Calculated properties

potassium cadmium telluride (K2Cd3Te4) (Pm) was studied in G₀W₀@r²SCAN (with r²SCAN's spin-orbit coupling added), where its computed min. direct gap (G0W0, incl. SOC) equals 2.52 eV and its smallest vertical gap minus band gap by single-shot GW including spin-orbit effects equals 0.00 eV.
Within r2SCAN, a (10-12) slab of yttrium scandium nitride (Y2ScN3) (P-3m1) (top layer Y2ScN3, then Y2ScN3) is found to have a γ_surf of 1.13 J/m².